We ran r2SCAN+rVV10 with HSE06 band edges on Fddd Ag2SO4(011) on Pnma Bi2S3(100) and found that its valence band offset ΔE_v (positive if lower in Bi₂S₃) is -0.05 eV.

We ran r2SCAN+rVV10 with HSE06 band edges on Fm3̄m PbS (100) with a Fd3̄m ZnGa₂O₄ (100) overlayer and found that its valence band offset ΔE_v (positive if lower in PbS) is -3.27 eV.

When Pmc2₁ AlInN₂ (100) [wurtzite (11-20)] with an I4/mmm Ca₄P₂O (110) overlayer is calculated with r2SCAN+rVV10 with HSE06 band edges, the valence band offset ΔE_v (positive if lower in AlInN₂) is 0.84 eV and the conduction band offset ΔE_c (positive if lower in AlInN₂) is 0.36 eV.

We ran r2SCAN+rVV10 with HSE06 band edges on R3̄c Al₂O₃ (011̄2) with an Ia3̄ Sc₂O₃ (100) overlayer and found that its valence band offset ΔE_v (positive if lower in Al₂O₃) is 0.839 eV and its conduction band offset ΔE_c (positive if lower in Al₂O₃) is -1.67 eV.

When I4̄ Cu₂ZnSnS₄ (100) with an I4̄3d Bi₄Ge₃O₁₂ (100) overlayer is calculated with r2SCAN+rVV10 with HSE06 band edges, the valence band offset ΔE_v (positive if lower in Cu₂ZnSnS₄) is -2.23 eV and the conduction band offset ΔE_c (positive if lower in Cu₂ZnSnS₄) is 1.02 eV.

When F-43m HfPdSn(110) on Pnnm OsSb2(110) is calculated with r2SCAN+rVV10 with HSE06 band edges, the valence band offset ΔE_v (positive if lower in OsSb₂) is 0.52 eV and the conduction band offset ΔE_c (positive if lower in OsSb₂) is 0.21 eV.

When R3̄m Ba₃Nb₂O₈ (0001) with a Fm3̄m SnF₃ (111) overlayer is calculated with r2SCAN+rVV10 with HSE06 band edges, the valence band offset ΔE_v (positive if lower in Ba₃Nb₂O₈) is 0.511 eV and the conduction band offset ΔE_c (positive if lower in Ba₃Nb₂O₈) is -1.71 eV.

We ran r2SCAN+rVV10 with HSE06 band edges on R3̄m Th₃N₄ (0001) with a Fd3̄m ZnAl₂S₄ (111) overlayer and found that its valence band offset ΔE_v (positive if lower in Th₃N₄) is -0.51 eV and its conduction band offset ΔE_c (positive if lower in Th₃N₄) is 0.67 eV.

We ran r2SCAN+rVV10 with HSE06 band edges on Pnma BaSi₂O₅ (100) with a P4₂/mnm CoF₂ (100) overlayer and found that its valence band offset ΔE_v (positive if lower in BaSi₂O₅) is -1.68 eV and its conduction band offset ΔE_c (positive if lower in BaSi₂O₅) is -3.40 eV.

When Pna21 BiInO3(110) on Fm-3m MgO(100) is calculated with r2SCAN+rVV10 with HSE06 band edges, the valence band offset ΔE_v (positive if lower in MgO) is -0.0670 eV and the conduction band offset ΔE_c (positive if lower in MgO) is -2.92 eV.

When F4̄3m AlP (111)B with a Fm3̄m CaF₂ (111) overlayer, fit 3 is calculated with r2SCAN+rVV10 with HSE06 band edges, the valence band offset ΔE_v (positive if lower in AlP) is -4.52 eV and the conduction band offset ΔE_c (positive if lower in AlP) is 2.71 eV.

When P63/mmc WSe2(0001) on P63/mmc AgCoO2(0001) is calculated with r2SCAN+rVV10 with HSE06 band edges, the valence band offset ΔE_v (positive if lower in AgCoO₂) is 0.169 eV and the conduction band offset ΔE_c (positive if lower in AgCoO₂) is -1.21 eV.

We ran r2SCAN+rVV10 with HSE06 band edges on C2/m HgCdO₂ (100) with a Pn3̄m SiC₂N₄ (100) overlayer and found that its valence band offset ΔE_v (positive if lower in HgCdO₂) is -0.188 eV and its conduction band offset ΔE_c (positive if lower in HgCdO₂) is 3.52 eV.

We ran r2SCAN+rVV10 with HSE06 band edges on P3̄m1 La₂O₂S (0001) with an I4/mmm Ba₄As₂O (001) overlayer and found that its valence band offset ΔE_v (positive if lower in La₂O₂S) is 2.24 eV and its conduction band offset ΔE_c (positive if lower in La₂O₂S) is -0.713 eV.

We ran r2SCAN+rVV10 with HSE06 band edges on Fm3̄m HfO₂ (110) with a Fd3̄m ZnAl₂S₄ (110) overlayer and found that its valence band offset ΔE_v (positive if lower in HfO₂) is 1.26 eV and its conduction band offset ΔE_c (positive if lower in HfO₂) is -0.76 eV.

When R3̄m Ba₃As₂O₈ (011̄2) with an I4/mmm KrF₂ (101) overlayer is calculated with r2SCAN+rVV10 with HSE06 band edges, the valence band offset ΔE_v (positive if lower in Ba₃As₂O₈) is -1.45 eV and the conduction band offset ΔE_c (positive if lower in Ba₃As₂O₈) is -3.07 eV.

When P6₃/mmc MoS₂ (0001) with a R3̄ NaBiO₃ (0001) overlayer is calculated with r2SCAN+rVV10 with HSE06 band edges, the valence band offset ΔE_v (positive if lower in MoS₂) is -1.58 eV and the conduction band offset ΔE_c (positive if lower in MoS₂) is -0.396 eV.

We ran HSE06 on P4̄m2 Ga₂AsP (112) [zincblende (110)] with an I4̄2d CuInSe₂ (110) overlayer, fit 2 (remark: not checked against measurements) and found that its valence band offset ΔE_v (positive if lower in Ga₂AsP) is -0.02 eV and its conduction band offset ΔE_c (positive if lower in Ga₂AsP) is -1.05 eV.

When I4̄2d MgGeP₂ (110) with an I4̄2d MgGeAs₂ (110) overlayer is calculated with r2SCAN+rVV10 with dielectric-dependent hybrid r2SCAN band edges (remark: not checked against measurements), the valence band offset ΔE_v (positive if lower in MgGeP₂) is 0.49 eV and the conduction band offset ΔE_c (positive if lower in MgGeP₂) is -0.09 eV.

When F4̄3m ScPtSb (110) with a F4̄3m ZnTe (110) overlayer is calculated with r2SCAN+rVV10 with HSE06 band edges, the valence band offset ΔE_v (positive if lower in ScPtSb) is -1.46 eV and the conduction band offset ΔE_c (positive if lower in ScPtSb) is -0.202 eV.

We ran r2SCAN+rVV10 with HSE06 band edges on Pmn2₁ Cu₃AsS₄ (010) with a Fm3̄m HfO₂ (111) overlayer and found that its valence band offset ΔE_v (positive if lower in Cu₃AsS₄) is -2.57 eV and its conduction band offset ΔE_c (positive if lower in Cu₃AsS₄) is 1.89 eV.

When C2/m In2Si2O7(110) on Fm-3m CaF2(111) is calculated with r2SCAN+rVV10 with HSE06 band edges, the valence band offset ΔE_v (positive if lower in CaF₂) is 1.75 eV and the conduction band offset ΔE_c (positive if lower in CaF₂) is -2.96 eV.

When Pm3̄m PbTiO₃ (110) with a R3m BaTiO₃ (112̄0) overlayer is calculated with r2SCAN+rVV10 with HSE06 band edges, the valence band offset ΔE_v (positive if lower in PbTiO₃) is -0.78 eV and the conduction band offset ΔE_c (positive if lower in PbTiO₃) is 0.18 eV.

When P63mc AlN(11-20) on F-43m AlP(110) is calculated with r2SCAN+rVV10 with HSE06 band edges, the valence band offset ΔE_v (positive if lower in AlP) is -1.73 eV and the conduction band offset ΔE_c (positive if lower in AlP) is 1.65 eV.

When Fm3̄m CaS (100) with a Fm3̄m LiF (100) overlayer, fit 2 is calculated with r2SCAN+rVV10 with HSE06 band edges, the valence band offset ΔE_v (positive if lower in CaS) is -4.67 eV and the conduction band offset ΔE_c (positive if lower in CaS) is 3.78 eV.

When P2₁/m V₂O₅ (001) with a P4₂/nmc ZrO₂ (101) overlayer is calculated with r2SCAN+rVV10 with HSE06 band edges, the valence band offset ΔE_v (positive if lower in V₂O₅) is 1.47 eV and the conduction band offset ΔE_c (positive if lower in V₂O₅) is 4.33 eV.

When C2/c Bi2Se3O10(100) on R-3m NaInSe2(01-12) is calculated with r2SCAN+rVV10 with HSE06 band edges, the valence band offset ΔE_v (positive if lower in NaInSe₂) is -2.25 eV and the conduction band offset ΔE_c (positive if lower in NaInSe₂) is 0.658 eV.

When P-4m2 AlInAs2(100) [zincblende (110)] on C2/m Gd3BiO3(100) is calculated with r2SCAN+rVV10 with HSE06 band edges (remark: 4f levels left out), the valence band offset ΔE_v (positive if lower in Gd₃BiO₃) is -1.27 eV and the conduction band offset ΔE_c (positive if lower in Gd₃BiO₃) is -0.49 eV.

We ran r2SCAN+rVV10 with HSE06 band edges on Pnma MoO₃ (100) with a C2/c Li₃TaO₄ (001) overlayer and found that its valence band offset ΔE_v (positive if lower in MoO₃) is 1.70 eV and its conduction band offset ΔE_c (positive if lower in MoO₃) is 4.65 eV.

When I4̄2d CuInTe₂ (001) with a F4̄3m ZnTe (100) overlayer, fit 2 is calculated with r2SCAN+rVV10 with dielectric-dependent hybrid r2SCAN band edges (remark: not checked against measurements), the valence band offset ΔE_v (positive if lower in CuInTe₂) is -0.66 eV and the conduction band offset ΔE_c (positive if lower in CuInTe₂) is 0.86 eV.

When P4̄3m Cu₃NbSe₄ (110) with a P4̄m2 InGaP₂ (112) [zincblende (110)] overlayer is calculated with r2SCAN+rVV10 with HSE06 band edges, the valence band offset ΔE_v (positive if lower in Cu₃NbSe₄) is 0.0219 eV and the conduction band offset ΔE_c (positive if lower in Cu₃NbSe₄) is -0.346 eV.

When P3̄m1 AgScSe₂ (101̄0) with a P3̄m1 CaI₂ (0001) overlayer, fit 2 is calculated with r2SCAN+rVV10 with HSE06 band edges, the valence band offset ΔE_v (positive if lower in AgScSe₂) is -1.27 eV and the conduction band offset ΔE_c (positive if lower in AgScSe₂) is 1.66 eV.